At the r2SCAN+rVV10 level, W (110) deposited on baddeleyite-type ZrO2 (001) shows a spacing of 1.42 Å.